First-principles data

* La₂Sc₂CBi₂ (I4/mmm): r2SCAN+rVV10 net magnetic moment 1.16 μB per formula unit
* ZrTaN3 (Pnma): r²SCAN net magnetic moment 0.00 μB per formula unit
* VPBr (P6₃mc): r2SCAN+rVV10 (remark: another spin order may be lower) net magnetic moment 0.71 μB per formula unit
* Dy3Pt8Sb4 (P-43m): PBE (remark: 4f moments left out) net magnetic moment 0.00 μB per formula unit
* UGeO₄ (I4₁/amd): r2SCAN+U net magnetic moment 0.00 μB per formula unit
* LiGdO₂ (Pnma): PBE+U net magnetic moment 0.00 μB per formula unit
* CoFeVO5 (Pnma): r²SCAN net magnetic moment 0.00 μB per formula unit
* MgHf3B8 (P6/mmm): r²SCAN net magnetic moment 0.00 μB per formula unit
* LuBi₃O₆ (P2/c): r²SCAN net magnetic moment 0.00 μB per formula unit
* rhombohedral SnTe: optB86b-vdW net magnetic moment 0.00 μB per formula unit
* CuCrF₆ (P1̄): r2SCAN+U net magnetic moment 3.00 μB per formula unit
* PbCd11(CN2)12 (C2/m): B3LYP net magnetic moment 0.00 μB per formula unit
* C₂H₄O₂N₂ (P2₁/c): r2SCAN+rVV10 net magnetic moment 0.00 μB per formula unit
* Li5BiS4 (Immm): r2SCAN+D4 net magnetic moment 0.00 μB per formula unit
* AgNiVO4 (R-3): r2SCAN+rVV10 net magnetic moment 0.00 μB per formula unit
* Zr48CoSi15 (P1): r²SCAN (remark: the magnetic order is undecided) net magnetic moment 0.28 μB per formula unit
* FePt2 (I4/mmm): PW91 net magnetic moment 3.60 μB per formula unit
* LiB6C (Amm2): r²SCAN net magnetic moment 0.00 μB per formula unit
* NaTl (P63/mmc): optB86b-vdW net magnetic moment 0.00 μB per formula unit
* Y₂CI₂ (R3̄m): r2SCAN+D4 net magnetic moment 0.00 μB per formula unit
* Nd2Ti2O7 (Fd-3m): r²SCAN (remark: 4f moments left out) net magnetic moment 0.00 μB per formula unit
* BaNd₂Co₂Si₂ (I4/mmm): r2SCAN+rVV10 (remark: 4f moments left out) net magnetic moment 0.00 μB per formula unit
* La2Al2I (P63/mmc): PBE net magnetic moment 0.00 μB per formula unit
* Sc₁₆Cu₃₂AgGa₁₅ (Im3̄m): r²SCAN net magnetic moment 0.00 μB per formula unit
* LiUBr₅ (C2/c): r2SCAN+U net magnetic moment 2.00 μB per formula unit
* MgMn₂Co₆Ge₄ (P6/mmm): r²SCAN net magnetic moment 0.00 μB per formula unit
* Eu₃US₆ (R3̄): r2SCAN+rVV10 net magnetic moment 21.0 μB per formula unit
* Na₃OI (Pm3̄m): r²SCAN net magnetic moment 0.00 μB per formula unit
* Mo₂InN (P6₃/mmc): r²SCAN net magnetic moment 0.00 μB per formula unit
* RbCu₂S₃ (Cmcm): r²SCAN net magnetic moment 0.00 μB per formula unit
* BaCaV2O7 (Immm): r²SCAN net magnetic moment 0.00 μB per formula unit
* Rb2PbUTe4 (P2/m): r2SCAN+rVV10 net magnetic moment 0.00 μB per formula unit